- rhombohedral Ni₃O₇Zn [R3̄, no. 148]: r2SCAN+U Fröhlich coupling constant α for electrons 0.649, polaron binding energy for electrons 36 meV, mean energy of the longitudinal polar phonons 56 meV
- orthorhombic As₄K₇Ta [Pmn2₁, no. 31]: r2SCAN+rVV10 and r2SCAN Fröhlich coupling constant α for electrons 3.21, polaron binding energy for electrons 62 meV, effective mass of the electron polaron 2.9 m₀, mean energy of the longitudinal polar phonons 18 meV
- rhombohedral Br₆CaRb₄ [R3̄c, no. 167]: r2SCAN+rVV10 and r2SCAN Fröhlich coupling constant α for electrons 3.36, polaron binding energy for electrons 61 meV, effective mass of the electron polaron 0.77 m₀, mean energy of the longitudinal polar phonons 17 meV
- cubic AsBr₃Ca₃ [Pm3̄m, no. 221]: r2SCAN+rVV10 and r2SCAN Fröhlich coupling constant α for electrons 1.80, polaron binding energy for electrons 52 meV, effective mass of the electron polaron 0.70 m₀, Fröhlich coupling constant α for holes 1.78, E_bind of the hole polaron 51 meV, hole-polaron mass m_pol 0.73 m₀
- triclinic O₈P₂SrZr [P1̄, no. 2]: r2SCAN Fröhlich coupling constant α for electrons 9.85, Fröhlich coupling constant α for holes 7.65, mean energy of the longitudinal polar phonons 62 meV
- tetragonal CaCs₂H₄ [I4/mmm, no. 139]: r2SCAN Fröhlich coupling constant α for electrons 2.47, polaron binding energy for electrons 222 meV, Fröhlich coupling constant α for holes 3.44, E_bind of the hole polaron 314 meV, mean energy of the longitudinal polar phonons 88 meV
- cubic spinel GeO₄Zn₂ [Fd3̄m, no. 227]: r2SCAN Fröhlich coupling constant α for electrons 1.15, polaron binding energy for electrons 81 meV, effective mass of the electron polaron 0.32 m₀, Fröhlich coupling constant α for holes 2.95, E_bind of the hole polaron 214 meV, hole-polaron mass m_pol 3.5 m₀
- monoclinic MgO₈P₂Sn [C2/m, no. 12]: r2SCAN Fröhlich coupling constant α for electrons 2.39, polaron binding energy for electrons 174 meV, effective mass of the electron polaron 0.93 m₀, mean energy of the longitudinal polar phonons 70 meV
- monoclinic SbSe₂ [C2/m, no. 12]: r2SCAN+rVV10 and r2SCAN Fröhlich coupling constant α for electrons 0.950, polaron binding energy for electrons 15 meV, effective mass of the electron polaron 0.29 m₀, mean energy of the longitudinal polar phonons 16 meV
- SrCa2ZnF8 [P2/m]: r2SCAN Fröhlich coupling constant α for electrons 4.74, polaron binding energy for electrons 236 meV, effective mass of the electron polaron 2.1 m₀, Fröhlich coupling constant α for holes 23.5, mean energy of the longitudinal polar phonons 46 meV
- monoclinic ordered Mg₀.₅Cd₀.₅O [Cm, no. 8]: r2SCAN Fröhlich coupling constant α for electrons 0.973, polaron binding energy for electrons 64 meV, effective mass of the electron polaron 0.32 m₀, Fröhlich coupling constant α for holes 3.14, E_bind of the hole polaron 213 meV, mean energy of the longitudinal polar phonons 65 meV
- orthorhombic BiISe [Pnma, no. 62]: r2SCAN+rVV10 and r2SCAN Fröhlich coupling constant α for electrons 1.36, polaron binding energy for electrons 18 meV, effective mass of the electron polaron 0.41 m₀, Fröhlich coupling constant α for holes 2.35, E_bind of the hole polaron 32 meV, hole-polaron mass m_pol 1.4 m₀
- Cs3Y2Br9 [R-3c]: r2SCAN+rVV10 and r2SCAN Fröhlich coupling constant α for electrons 9.96, Fröhlich coupling constant α for holes 6.61, mean energy of the longitudinal polar phonons 15 meV
- tetragonal Se₂Si [I4̄2d, no. 122]: r2SCAN+rVV10 and r2SCAN Fröhlich coupling constant α for electrons 0.601, polaron binding energy for electrons 24 meV, effective mass of the electron polaron 0.56 m₀, mean energy of the longitudinal polar phonons 40 meV
- MgHg4S5 [I-4m2]: r2SCAN+rVV10 and r2SCAN Fröhlich coupling constant α for electrons 0.354, polaron binding energy for electrons 10 meV, effective mass of the electron polaron 0.069 m₀, Fröhlich coupling constant α for holes 1.02, E_bind of the hole polaron 29 meV, mean energy of the longitudinal polar phonons 28 meV
- monoclinic Ag₂O₃Te [P2₁/c, no. 14]: r2SCAN Fröhlich coupling constant α for electrons 2.46, polaron binding energy for electrons 81 meV, effective mass of the electron polaron 1.7 m₀, Fröhlich coupling constant α for holes 3.54, E_bind of the hole polaron 119 meV, hole-polaron mass m_pol 4.9 m₀
- hexagonal Cl₃La [P6₃/m, no. 176]: r2SCAN+rVV10 and r2SCAN Fröhlich coupling constant α for electrons 13.4, mean energy of the longitudinal polar phonons 31 meV
- orthorhombic ordered MgTe₀.₇₅S₀.₂₅ [Pmn2₁, no. 31]: r2SCAN+rVV10 and r2SCAN Fröhlich coupling constant α for electrons 0.627, polaron binding energy for electrons 25 meV, effective mass of the electron polaron 0.25 m₀, Fröhlich coupling constant α for holes 1.40, E_bind of the hole polaron 56 meV, hole-polaron mass m_pol 1.2 m₀
- cubic Al₃ClLi₄O₁₂Si₃ [P4̄3n, no. 218]: r2SCAN Fröhlich coupling constant α for electrons 2.26, polaron binding energy for electrons 177 meV, effective mass of the electron polaron 0.79 m₀, Fröhlich coupling constant α for holes 11.4, mean energy of the longitudinal polar phonons 76 meV
- trigonal AlBiO₆Te [P312, no. 149]: r2SCAN Fröhlich coupling constant α for electrons 2.30, polaron binding energy for electrons 136 meV, effective mass of the electron polaron 0.95 m₀, Fröhlich coupling constant α for holes 2.39, E_bind of the hole polaron 142 meV, hole-polaron mass m_pol 1.1 m₀
- orthorhombic O₅Si₂Sr [Cmce, no. 64]: r2SCAN Fröhlich coupling constant α for electrons 2.33, polaron binding energy for electrons 164 meV, effective mass of the electron polaron 0.70 m₀, mean energy of the longitudinal polar phonons 69 meV
- ScNbPt2Sn2 [Pmn21]: r2SCAN Fröhlich coupling constant α for electrons 0.240, polaron binding energy for electrons 6.2 meV, effective mass of the electron polaron 0.73 m₀, Fröhlich coupling constant α for holes 0.279, E_bind of the hole polaron 7.2 meV, hole-polaron mass m_pol 0.86 m₀
- monoclinic AsMgPSi [Cc, no. 9]: r2SCAN Fröhlich coupling constant α for electrons 0.262, polaron binding energy for electrons 13 meV, effective mass of the electron polaron 0.37 m₀, Fröhlich coupling constant α for holes 0.278, E_bind of the hole polaron 14 meV, hole-polaron mass m_pol 0.38 m₀
- rhombohedral Cs₂I₆O₁₈Sn [R3̄, no. 148]: r2SCAN Fröhlich coupling constant α for electrons 3.89, polaron binding energy for electrons 144 meV, effective mass of the electron polaron 2.6 m₀, Fröhlich coupling constant α for holes 10.8, mean energy of the longitudinal polar phonons 35 meV